First-principles data

Compound  Space group  Theory  Result
Nb2Cr3Co  R-3m  DFT (PBEsol)  unit-cell volume (hexagonal axes, 18 atoms) 236.6 Å³; volume per atom 13.15 Å³
trigonal SnSb₄Se₇  P3̄m1  r²SCAN+rVV10  unit-cell volume 324.8 Å³; number of formula units Z 1